At the HSE06 level, GaNiLa2C [P4/mmm] (remark: doubtful: a missing or small moment may come from starting with too little spin, or none) shows a density of states N(E) averaged over approximately E_F ± 0.2 eV of 0.641 states/eV per atom. At the r²SCAN+rVV10 level, GaTi2VO8 [Pmma] shows a cell volume per atom of 10.2 A^3/atom. At the r2SCAN level, TiAlCsO4(1 3 0) [Imm2] shows a specific surface energy of 0.94 J/m^2. At the r²SCAN+rVV10 level, AcHICl [R3m] shows a u_rms of Cl along c at 298 K of 0.131 angstrom and a root-mean-square displacement of chlorine perpendicular to the c axis at 298 K of 0.130 angstrom. At the r²SCAN+rVV10 level, silver cobalt oxide (0001) [P6_3/mmc] grown on calcium sulfide (100) [Fm-3m] shows a W_sep of 1.14 J/m^2, a minimum distance across the interface d_min of 2.31 angstrom and a dipole-induced potential shift at the interface of 2.44 eV. At the r2SCAN level, AlBiBa2O6 [Fm-3m] shows a 11 component of the elastic stiffness tensor in Voigt notation of 237 GPa, a 12 component of the elastic stiffness tensor in Voigt notation of 101 GPa and a 44 component of the elastic stiffness tensor in Voigt notation of 116 GPa. According to r2SCAN, Zn2Se3O8 [C2/c] has a CBM effective mass of 1.20 m_e. At the r2SCAN level, Hg4MgSTe4 [Cm] shows a calculated energy gap of 0.00 eV. According to r2SCAN, AlAu3Mg2La3 [Amm2] has a La-5d N(E_F) per eV per La atom of 1.06, a La-4f N(E_F) per eV per La atom of 0.13, an Au-5d N(E_F) per eV per Au atom of 0.058 and an Al-3p N(E_F) per eV per Al atom of 0.64. At the r2SCAN level, ZnIrNiFe [I-4m2] shows a V_zz at the Fe nucleus of -0.96 ×10²¹ V/m², an EFG asymmetry (Fe) of 0.00, a V_zz at the Zn nucleus of -0.33 ×10²¹ V/m², an EFG asymmetry (Zn) of 0.00, a Zn quadrupolar coupling magnitude of 0.985 MHz and a highest Zn NQR frequency of 0.295 MHz. According to r2SCAN, Pd12W [Im-3] has a density of states at the Fermi energy including spin-orbit interaction of 0.71 per eV per atom. According to r2SCAN, VNb6Ti [Cmmm] has a NN Nb–V separation of 2.78 angstrom, a Nb–Nb nearest-neighbor distance of 2.81 angstrom and a NN Ti–Nb separation of 2.85 angstrom. At the LDA level, Mo2Ti(0001) [P-3m1] (8.3 Å film) shows a calculated energy gap of 0.00 eV. At the r²SCAN+rVV10 level, Pnma NiSi(001) on P-3m1 Cs2PtC2(10-10) (remark: this method failed a lab check: work of separation) shows a W_sep of 0.60 J/m^2. According to HSE06, Ga2IrV4Zr [I4/mmm] has a density of states N(E) averaged over approximately E_F ± 0.4 eV of 0.684 states/eV per atom. At the r²SCAN+rVV10 level, Zn5(NO3)2(OH)8·2H2O [C2/m] shows a cell volume per atom of 9.4 A^3/atom.